[DFT-PBE] Zn2SeTe (P-4m2): cell volume = 105.3 Å³, number of formula units Z = 1
[PET-OMAD-S+D3(BJ) (machine-learned potential)] In5Ga3Te8 (P3m1): volume of the conventional unit cell (16 atoms) = 494.6 Å³
[DFT-PBEsol] inverse spinel Mg₂TiO₄ (Imma): unit-cell volume (Z = 4) = 299.7 Å³
[PET-MAD-S 1.6 (machine-learned potential)] In₃AlAsSb₃ (Cm): volume of the unit cell = 510.1 Å³, number of formula units Z = 2
[DFT (LDA)] Hf₂SiC (P6₃/mmc): unit cell volume (8 atoms) = 119.1 Å³
[DFT (r2SCAN)] Th₉Ni₂As₉ (I4/mmm): unit cell volume = 1000 Å³, number of formula units Z = 2, volume per atom = 25.00 Å³
[DFT-PBEsol] MgVIrZn (F4̄3m): volume of the conventional unit cell (16 atoms) = 225.4 Å³
[DFT-PBEsol] cuprite (Cu₂O): unit cell volume (Z = 2) = 75.35 Å³